formula	space group	method	result
MoTaS3Te	P3m1	SCAN+rVV10	cell volume V (Z = 1) 121.4 Å³
GaBN2	P-4m2	PET-OMAD-S (machine-learned potential)	cell volume V 33.43 Å³; number of atoms in the cell 4
Ba4Zn2O	P4/mmm	r2SCAN meta-GGA	cell volume V 222.7 Å³; number of atoms in the cell 7; volume per atom 31.82 Å³
infinite-layer CuCaO2	-	DFT-LDA	cell volume V (4 atoms) 44.04 Å³
Al2Mo	I4/mmm	PET-OMat-S (machine-learned potential)	cell volume V 92.46 Å³; number of formula units Z 2; volume per atom 15.41 Å³
Sr2RuO2S2	I4/mmm	DFT (PBEsol)	cell volume V (Z = 2) 237.3 Å³
Si	-	PBE+SOC	cell volume V 166.4 Å³; number of atoms in the cell 8; volume per atom 20.80 Å³
Co5RuTa2	Cmmm	N12	cell volume V (Z = 2) 193.6 Å³; volume per atom 12.10 Å³
AcCsTeSe	R3m	AM05	cell volume V (hexagonal axes, Z = 3) 501.0 Å³
Mo2TaNbC4	Pmmm	r²SCAN+SOC	cell volume V 86.18 Å³; number of atoms in the cell 8; volume per atom 10.77 Å³
Ba4MgS5	R-3m	HSE06 hybrid DFT	cell volume V (hexagonal axes) 883.1 Å³; number of formula units Z 3
La3MgPt	C2/m	r2SCAN meta-GGA	cell volume V 611.2 Å³; number of formula units Z 4
AgZr2ScN	P4/mmm	r2SCAN meta-GGA	cell volume V 87.80 Å³; number of atoms in the cell 5; volume per atom 17.56 Å³
TiMn2NiO6	R3	HSE06 hybrid DFT	cell volume V (hexagonal axes) 302.4 Å³; number of atoms in the cell 30; volume per atom 10.08 Å³
BiMnO3	Pm-3m	DFT-LDA	cell volume V 56.18 Å³; number of atoms in the cell 5
Cd3SbI3	Pm	r2SCAN meta-GGA	cell volume V 291.9 Å³; number of formula units Z 1; volume per atom 41.70 Å³
CdMgSe2	P-4m2	HSE06 hybrid DFT	cell volume V (8 atoms) 221.3 Å³
CuAc3GeO7	P6_3	r2SCAN meta-GGA	cell volume V (24 atoms) 368.2 Å³
PbSnNi6	Cmmm	DFT (PBEsol)	cell volume V (Z = 2) 204.6 Å³
C9H10N2OS	P2_1	r²SCAN+rVV10	cell volume V (46 atoms) 450.8 Å³
InPd5AgSb	I4mm	PET-OMAD-S (machine-learned potential)	cell volume V 259.9 Å³; number of formula units Z 2
Au	Fm-3m	DFT (PBEsol)	cell volume V 69.17 Å³; number of atoms in the cell 4
GeTiO4	P312	DFT (PBEsol)	cell volume V 256.7 Å³; number of atoms in the cell 12
Li2PtP2O7	Imma	DFT (PBE)	cell volume V (Z = 4) 630.7 Å³
Al4AgNi2	R3m	r2SCAN meta-GGA	cell volume V (hexagonal axes, 21 atoms) 296.4 Å³
CrMnLi2F6	P1	r²SCAN+U	cell volume V 112.9 Å³; number of atoms in the cell 10; volume per atom 11.29 Å³
Pb2Cd2SeTe3	Pm	r²SCAN+rVV10	cell volume V 272.0 Å³; number of formula units Z 1; volume per atom 34.00 Å³
Y2CoAl	P4/mmm	DFT (PBEsol)	cell volume V 82.06 Å³; number of formula units Z 1
In2NiAg	P-6m2	WC	cell volume V 71.49 Å³; number of atoms in the cell 4
PdF2	Pbcn	HSE06 hybrid DFT	cell volume V 167.6 Å³; number of atoms in the cell 12
AgW3	Pm-3m	PET-OMat-S (machine-learned potential)	cell volume V (4 atoms) 64.72 Å³
AgBaAsSe3	P2_1/m	r2SCAN meta-GGA	cell volume V (12 atoms) 312.9 Å³